formula  space group  case  functional  substitution energy E_sub [eV]
intermetallic SrNiAl2  Cmcm  Tl_Al, sublattice concentration 1/16  r2SCAN+rVV10  0.68